Calculated properties

crystal & symmetry & functional & result \\
\hline
Fr$_2$ThPo$_3$ & C2/m & r2SCAN+rVV10 & Th–Po nearest-neighbor distance 3.24 Å; Fr–Po nearest-neighbor distance 3.73 Å \\
LiPuAg$_2$Sb$_2$ & P$\bar{3}$m1 & r²SCAN & Ag–Sb nearest-neighbor distance 2.80 Å; Li–Ag nearest-neighbor distance 2.89 Å; Pu–Sb nearest-neighbor distance 3.21 Å \\
Ti$_4$V$_3$Ni$_5$ & Amm2 & r²SCAN & V–Ni nearest-neighbor distance 2.31 Å; nearest-neighbour Ni–Ni distance 2.35 Å; Ti–Ni nearest-neighbor distance 2.75 Å; Ti–V nearest-neighbor distance 2.76 Å \\
Sr$_2$CaBi$_2$Cu$_2$O$_8$ & I4/mmm & r2SCAN+rVV10 & Cu–O nearest-neighbor distance 1.85 Å; Bi–O nearest-neighbor distance 2.03 Å; Ca–O nearest-neighbor distance 2.43 Å; Sr–O nearest-neighbor distance 2.59 Å \\
Mg$_2$Ru$_2$In & Cmmm & r²SCAN & nearest-neighbour Ru–Ru distance 2.56 Å; Mg–Ru nearest-neighbor distance 2.72 Å; Ru–In nearest-neighbor distance 2.79 Å \\
Ba1 O8 P2 Th1 & C2/c & r²SCAN & P–O nearest-neighbor distance 1.53 Å; Th–O nearest-neighbor distance 2.37 Å; Ba–O nearest-neighbor distance 2.82 Å \\
RhPtAl$_2$ & P4/mmm & r²SCAN & Rh–Al nearest-neighbor distance 2.60 Å; Pt–Al nearest-neighbor distance 2.64 Å \\
β-MnS & F$\bar{4}$3m & r²SCAN & Mn–S nearest-neighbor distance 2.40 Å \\
VMoRh$_6$ & P$\bar{6}$m2 & r²SCAN & Mo–Rh nearest-neighbor distance 2.66 Å; V–Rh nearest-neighbor distance 2.66 Å \\
AgCu$_4$F$_8$ & C2/m & r²SCAN & Cu–F nearest-neighbor distance 1.95 Å; Ag–F nearest-neighbor distance 2.44 Å \\
C$_{12}$H$_{16}$N$_2$O$_5$ & P$\bar{1}$ & r2SCAN+rVV10 & H–N nearest-neighbor distance 1.01 Å; H–O nearest-neighbor distance 1.01 Å; C–H nearest-neighbor distance 1.08 Å; C–O nearest-neighbor distance 1.22 Å; C–N nearest-neighbor distance 1.33 Å; nearest-neighbour C–C distance 1.39 Å \\
NdRhGe$_2$ & Cmcm & r²SCAN & Rh–Ge nearest-neighbor distance 2.39 Å; Nd–Ge nearest-neighbor distance 3.24 Å \\
Sr$_2$Ru$_2$Ge$_2$N & C2/m & r²SCAN & Ru–N nearest-neighbor distance 1.86 Å; Ru–Ge nearest-neighbor distance 2.46 Å; Sr–N nearest-neighbor distance 2.80 Å \\
RbAuCl2 & P63/mmc & r2SCAN+rVV10 & Au–Cl nearest-neighbor distance 2.27 Å; Rb–Cl nearest-neighbor distance 3.25 Å \\
Sc$_2$CoCuSn$_2$ & P3m1 & r²SCAN & Co–Sn nearest-neighbor distance 2.59 Å; Cu–Sn nearest-neighbor distance 2.63 Å; Sc–Cu nearest-neighbor distance 2.79 Å; Sc–Co nearest-neighbor distance 2.81 Å \\
Rb$_2$Li$_2$TiSe$_4$ & P4$_2$/mcm & r2SCAN+rVV10 & Ti–Se nearest-neighbor distance 2.38 Å; Li–Se nearest-neighbor distance 2.55 Å; Rb–Se nearest-neighbor distance 3.61 Å \\
PrSBr & P2$_1$/c & r2SCAN+rVV10 & Pr–S nearest-neighbor distance 2.82 Å; Pr–Br nearest-neighbor distance 3.02 Å \\
Pd$_6$Au$_3$Zn & P2$_1$/m & r²SCAN & Pd–Zn nearest-neighbor distance 2.62 Å; nearest-neighbour Pd–Pd distance 2.71 Å; Pd–Au nearest-neighbor distance 2.77 Å \\
CaAu$_4$ZnAl$_2$ & R$\bar{3}$m & r²SCAN & Au–Al nearest-neighbor distance 2.62 Å; Au–Zn nearest-neighbor distance 2.67 Å; Ca–Au nearest-neighbor distance 3.12 Å \\
Sc$_3$CoNi$_8$ & R3m & r²SCAN & nearest-neighbour Ni–Ni distance 2.36 Å; Sc–Ni nearest-neighbor distance 2.67 Å; Co–Ni nearest-neighbor distance 2.73 Å \\
Pa$_3$Ni$_4$Si$_4$ & Immm & r²SCAN & Ni–Si nearest-neighbor distance 2.25 Å; Pa–Ni nearest-neighbor distance 2.99 Å; Pa–Si nearest-neighbor distance 2.99 Å \\
Ba$_3$Au$_2$Ge$_4$ & C2/m & r²SCAN & nearest-neighbour Ge–Ge distance 2.50 Å; Au–Ge nearest-neighbor distance 2.56 Å; Ba–Ge nearest-neighbor distance 3.51 Å; Ba–Au nearest-neighbor distance 3.54 Å \\
Zr$_2$FeAl$_3$ & R$\bar{3}$m & r²SCAN & Fe–Al nearest-neighbor distance 2.60 Å; Zr–Al nearest-neighbor distance 3.03 Å \\
Rh$_2$NiAl & P4/mmm & r²SCAN & Rh–Al nearest-neighbor distance 2.55 Å; Rh–Ni nearest-neighbor distance 2.55 Å \\
C$_{20}$H$_8$F$_{12}$N$_2$O$_8$Ru$_2$ & P$\bar{1}$ & r2SCAN+rVV10 & H–C nearest-neighbor distance 1.08 Å; C–O nearest-neighbor distance 1.25 Å; C–F nearest-neighbor distance 1.33 Å; N–C nearest-neighbor distance 1.35 Å; Ru–O nearest-neighbor distance 2.06 Å \\
Ca$_5$ZnGa$_4$ & P4/mmm & r²SCAN & Ca–Ga nearest-neighbor distance 3.15 Å; Ca–Zn nearest-neighbor distance 3.17 Å \\
BaSrCu$_2$Sn$_4$ & Amm2 & r²SCAN & Cu–Sn nearest-neighbor distance 2.57 Å; Sr–Sn nearest-neighbor distance 3.51 Å; Ba–Sn nearest-neighbor distance 3.55 Å \\
Sr$_2$Au$_4$Zn$_3$Ge & P$\bar{4}$m2 & r²SCAN & Au–Zn nearest-neighbor distance 2.55 Å; Au–Ge nearest-neighbor distance 2.62 Å; Sr–Au nearest-neighbor distance 3.41 Å \\
Cs$_3$CmSb$_2$O$_6$ & P$\bar{3}$m1 & r²SCAN & Sb–O nearest-neighbor distance 1.94 Å; shortest Cm–O bond length 2.37 Å; Cs–O nearest-neighbor distance 3.17 Å \\
Cs$_2$Bi$_2$MnS$_5$ & Pnma & r2SCAN+rVV10 & Mn–S nearest-neighbor distance 2.41 Å; Bi–S nearest-neighbor distance 2.63 Å; Cs–S nearest-neighbor distance 3.41 Å \\
Mn$_3$CoAl$_4$ & P4/mmm & r²SCAN & Co–Al nearest-neighbor distance 2.44 Å; Mn–Al nearest-neighbor distance 2.64 Å \\
Hf$_2$Ag$_3$ & P4/nmm & r²SCAN & nearest-neighbour Ag–Ag distance 2.84 Å; Hf–Ag nearest-neighbor distance 2.89 Å \\